First-principles data

At the AMSET without the carriers' screening of phonons (r2SCAN's bands fitted to HSE06's, with spin-orbit coupling) level, Cd4ZnTe5 (space group R3m) shows a mobility with 10¹⁹ electrons per cm³ at 600 K by AMSET of 144 cm²/(V s).
At the r2SCAN+U level, CrV2(PO4)3 (space group C2/c) shows an electrons per atom (filled shells, Cr 3d) of 4.0, a band centre from the valence band top (filled shells, Cr 3d) of -4.13 eV, an electrons per atom (filled shells, V 3d) of 3.1, a band centre from the valence band top (filled shells, V 3d) of -2.47 eV, an electrons per atom (filled shells, P 3p) of 1.0 and a band centre from the valence band top (filled shells, P 3p) of -6.97 eV.
According to HSE06 + spin-orbit coupling, n-type carriers in Cu3AsO4 (space group I-42m) has a Seebeck coefficient at 300 K (doping 1e+18 per cm³) of -343 μV/K, a Seebeck coefficient at 300 K (doping 1e+19 per cm³) of -160 μV/K and a Seebeck coefficient at 300 K (doping 1e+20 per cm³) of -45 μV/K.
At the AMSET without the carriers' screening of phonons (r2SCAN's bands fitted to HSE06's, with spin-orbit coupling) level, BaTe3 (space group P-421m) shows a share of polar phonons in the pure crystal's scattering of holes at 600 K of 92 %, a ratio of the best axis's peak power factor with holes at 600 K by AMSET to the worst axis's at that doping of 2.2, a peak power factor with holes at 600 K by AMSET along the best axis of 16.8 μW/(cm K²), a conductivity with 10¹⁹ holes per cm³ at 600 K by AMSET of 6 S/cm and a mobility with 10¹⁹ holes per cm³ at 600 K by AMSET of 4 cm²/(V s).